First-principles data

DFT (r2SCAN) predicts that LiCu2VSe4 (space group P-42m, no. 111) has a magnetic moment of 0.00 μB per atom.
DFT (r2SCAN) gives Ca2AgGa3 (space group Cm, no. 8) an elastic stiffness C11 of 94.6 GPa, an elastic stiffness C12 of 42.4 GPa, an elastic stiffness C13 of 28.4 GPa, an elastic stiffness C22 of 111 GPa, an elastic stiffness C23 of 37.8 GPa and an elastic stiffness C33 of 98.9 GPa.
hybrid DFT (HSE06) gives C4H8Cl2NpO3 (space group C2/c, no. 15) a theoretical electronic band gap of 3.04 eV.
DFT (r2SCAN) predicts that NiTi2NbN5 (space group C2/m, no. 12) has an average volume per atom of 10.9 Å³ per atom.
DFT (PBEsol) gives Ag4Ga4SeSTe6 (space group Pm) (on the lattice of In4Ga4SeSTe6) an average nearest-neighbor distance of 2.639 Å and a ⟨dNN⟩ (Ag site, 6-fold coordination) of 2.931 Å.
r2SCAN+rVV10 predicts that Sr2SnPbBr8 (space group C2/m, no. 12) has a ΔHf of -1.84 eV per atom.
GAM gives AcOH (space group R-3m, no. 166) a theoretical electronic band gap of 3.41 eV.
DFT (PBEsol) gives Mg2HgZn2S5 (space group R3m, no. 160) a lowest optical phonon frequency at Γ (imaginary shown as negative) of 22.73 cm-1.
DFT (r2SCAN) predicts that ZrPt3 on GaN(000-1) has an energy per unit interface area of 1.10 J/m2.
hybrid DFT (HSE06) predicts that interstitial O in alpha-Al2O3 (space group R-3c) has a net spin moment at charge +1 of 1 μ_B, a net spin moment at charge 0 of 0 μ_B and a net spin moment at charge -2 of 0 μ_B.
DFT (r2SCAN) gives Sc2RuGe2 (space group Immm, no. 71) an average volume per atom of 17.6 Å³ per atom.
DFT (r2SCAN) predicts that CuVO3F (space group P-1, no. 2) has a magnetic moment of 0.00 μB per atom.
hybrid DFT (HSE06) predicts that Tl2GeAs2S6 (space group P-3) has a theoretical electronic band gap of 1.32 eV.
DFT (r2SCAN) gives TiBe (space group Pm-3m, no. 221) an ωp of 2.5 eV, a root mean square electron velocity on the Fermi surface of 0.35 ×10⁶ m/s, a logarithmic average phonon frequency ω_log of 24 meV, a root-mean-square phonon energy ħω_2 weighted by electron–phonon coupling of 33 meV, a λ⟨ω²⟩ of 120 meV² and a phonon energy at which the cumulative electron-phonon coupling λ(ω) reaches half its total of 22 meV.
DFT (r2SCAN) predicts that Ta2Ru6B (space group Fm-3m, no. 225) has an avg. Bader charge (Ta) of 1.46 e, an avg. Bader charge (Ru) of -0.47 e and an avg. Bader charge (B) of -0.08 e.
DFT (r2SCAN) predicts that Ag2AlAsS4 (space group P1, no. 1) (remark: signs depend on the cell's orientation) has a d11 of 17.2 pC/N, a d12 of 7.2 pC/N, a d13 of -8.2 pC/N, a d14 of 5.7 pC/N, a d15 of -9.0 pC/N and a d16 of 8.7 pC/N.